First-principles data

r2SCAN+rVV10 with HSE06 band edges run on Pd(111)/ML phosphorene (remark: the sheet didn't stay whole; this method failed a lab check: a barrier's change between two contacts, against spectra) finished: electron barrier = 0.489 eV, hole barrier = 1.03 eV
r2SCAN with HSE06 band edges run on YNi3 in contact with 6H-SiC(0001) (remark: this method failed its lab check) finished: electron barrier = 1.36 eV, hole barrier = 1.55 eV